Simulation summary

[r2SCAN] LiSr3IrO6 (110) surface (C2/c), terminated by O over LiSr, from the bulk band edges: surface ionization potential = 3.81 eV
[HSE06] CsGdSiS4 (P212121), (001) surface, ending in Cs over S, from the bulk band edges: surface ionization potential = 4.40 eV
[r2SCAN+rVV10] tribarium diphosphide (001) surface (I-42d), terminated by 2 Ba over 2 P, from the bulk band edges: surface ionization potential = 2.84 eV
[r2SCAN] HgSc16Ge7Se32 (100) surface (P-43m): surface ionization potential = 4.79 eV
[HSE06] trirutile-type MgBi2O6 (001) surface, film 19.6 angstroms in thickness: surface ionization potential = 7.76 eV
[HSE06] Bi2(SO4)(TeO3)2 (100) surface (C2/c), terminated by O over O and Bi, from the bulk band edges: surface ionization potential = 7.77 eV
[r2SCAN] Ag2F5 (10-2) surface (P-1): surface ionization potential = 8.54 eV
[r2SCAN] HgZn2S3 (Fdd2), (010) surface, 11.7 Å film: surface ionization potential = 6.13 eV
[r2SCAN] Cu2NiMn3O8 (01-12) surface (R-3m), terminated by 2 O over NiMn, from the bulk band edges: surface ionization potential = 5.31 eV
[r2SCAN] Tl4Sr5O7 (001) surface (P21/m): surface ionization potential = 5.30 eV
[HSE06] ruthenium diselenide (100) surface (Pa-3), terminated by Se over Ru, from the bulk band edges: surface ionization potential = 5.84 eV
[HSE06] molysite (iron trichloride), (10-17) slab, terminated by Cl over Fe, from the bulk band edges: surface ionization potential = 8.82 eV
[HSE06] Li4NpO5 (I4/m), (110) surface, ending in Li over O and Li, from the bulk band edges: surface ionization potential = 6.67 eV
[r2SCAN] Y2Si2O7 (P21/m), (103) surface, ending in Si (out of SiO2) over half a plane of Y2O3, 2 O (out of SiO2) and SiO2, from the bulk band edges: surface ionization potential = 6.09 eV
[PBEsol+D3(BJ)] Cd4HgSe2Te3 (R3m), (010) surface, 9.0 Å film: surface ionization potential = 5.41 eV
[PBEsol] ScBN2 (11-20) surface (P3m1), film 6.1 angstroms in thickness: surface ionization potential = 2.77 eV